Simulation summary

Within r2SCAN+U, cobalt titanium niobium oxide (CoTiNbO6) [P42nm] is found to have a conduction-band effective mass of 1.10 m0.

AgBHg2Se4 [I-4] was studied in HSE06+SOC, where its undoped electrical conductivity over relaxation time along the a axis at room temperature equals 7.9e-06 ×10¹⁸ per Ω m s, its undoped electrical conductivity over relaxation time along the a axis at 600 K equals 0.0093 ×10¹⁸ per Ω m s, its undoped electrical conductivity over relaxation time along the a axis at 900 K equals 0.14 ×10¹⁸ per Ω m s, its ratio of c-axis electrical conductivity to relaxation time at room temperature without doping equals 5.2e-06 ×10¹⁸ per Ω m s, its ratio of c-axis electrical conductivity to relaxation time at 600 K without doping equals 0.0063 ×10¹⁸ per Ω m s and its ratio of c-axis electrical conductivity to relaxation time at 900 K without doping equals 0.095 ×10¹⁸ per Ω m s.